Within r2SCAN meta-GGA, CsRb4AuSn4 (I-4) (temperature: 300, doping: 20) is found to have an n-type conductivity mass at room temperature and a doping level of 10²⁰ cm⁻³ of 0.83 m0, an n-type Nv*K* at room temperature and a carrier density of 10²⁰ cm⁻³ of 3.5, a doping-optimized n-type power factor at room temperature for a 10 fs scattering time of 12.6 μW/(cm K²), a doping-optimised n-type power factor along the most favourable axis at room temperature for a 10 fs scattering time of 23.0 μW/(cm K²), an n-type power factor anisotropy at room temperature (best-axis peak over worst-axis value at the same doping) of 3.1 and an inertial (conductivity) effective mass at room temperature with 10²⁰ holes/cm³ of 1.87 m0.
tetragonal BaCaGe (No. 129) (temperature: 300, doping: 20) was studied in r2SCAN meta-GGA, where its n-type conductivity mass at room temperature and a doping level of 10²⁰ cm⁻³ equals 0.36 m0, its n-type Nv*K* at room temperature and a carrier density of 10²⁰ cm⁻³ equals 1.0, its doping-optimised n-type power factor along the most favourable axis at room temperature for a 10 fs scattering time equals 3.5 μW/(cm K²), its inertial (conductivity) effective mass at room temperature with 10²⁰ holes/cm³ equals 1.11 m0, its complexity factor (p-type, 10²⁰ carriers/cm³, 300 K) equals 1.1 and its p-type PF_max (best axis, 300 K, τ = 10 fs) equals 8.3 μW/(cm K²).